Computed values

crystal  symmetry  theory  result
La3Mg2RuO9  P21/c  r²SCAN  unit cell volume 744.0 Å³; number of atoms in the cell 60; volume per atom 12.40 Å³
trirutile LiV2F6  -  r²SCAN+U  volume of the unit cell 202.0 Å³; number of atoms in the cell 18
La3 Rb4 S8 Sb1  R-3m  r²SCAN+rVV10  unit cell volume (hexagonal axes, 48 atoms) 1419 Å³; volume per atom 29.56 Å³
Cu3 Rh2 Y1  P6/mmm  r²SCAN  unit cell volume (6 atoms) 92.10 Å³
Cl1 O1 V1  Pmmn  r²SCAN+rVV10  volume of the unit cell 97.44 Å³; number of formula units Z 2
Cu2CdSiS4  Pmn21  SOGGA11  cell volume (Z = 2) 311.3 Å³
Co1 W1  Pmma  PET-OMat-S (machine-learned potential)  unit cell volume 52.61 Å³; number of formula units Z 2
K1 Sb1 Zn1  P6_3/mmc  HSE  cell volume 190.3 Å³; number of atoms in the cell 6; volume per atom 31.71 Å³
Ge1 V6 W1  Pm-3  HSE  volume of the unit cell 108.2 Å³; number of atoms in the cell 8
MgSb2O6  C2/m  PET-OMAD-S (machine-learned potential)  unit cell volume 225.0 Å³; number of formula units Z 2
monoclinic Li2ZrO3  -  MACE-MPA-0 (machine-learned potential)  volume of the unit cell 251.5 Å³; number of atoms in the cell 24
N2 S4  P4_2nm  r²SCAN  unit-cell volume 506.4 Å³; number of formula units Z 4